DFT results

DFT (PBEsol) gives PbBeF4 (I41/a) (temperature: 300) a phonon thermal conductivity κph in the best heat-conducting direction at 300 K (Boltzmann transport, PBEsol functional) of 1.42 W/(m·K), an average lattice thermal conductivity of the isotopically pure crystal at 300 K (BTE, PBEsol) of 1.30 W/(m·K), a 4ph share of the total scattering rate of heat-carrying phonons in a PBEsol phonon BTE calculation at 300 K of 18 % and a Λ50 (PBEsol phonon BTE, 300 K) of 3.5 nm.
DFT (PBEsol) predicts that ErO3Rh (Pnma, orthorhombic) (temperature: 300) has a phonon thermal conductivity κph in the best heat-conducting direction at 300 K (Boltzmann transport, PBEsol functional) of 2.93 W/(m·K), an average lattice thermal conductivity of the isotopically pure crystal at 300 K (BTE, PBEsol) of 2.64 W/(m·K), a 4ph share of the total scattering rate of heat-carrying phonons in a PBEsol phonon BTE calculation at 300 K of 28 % and a Λ50 (PBEsol phonon BTE, 300 K) of 3.6 nm.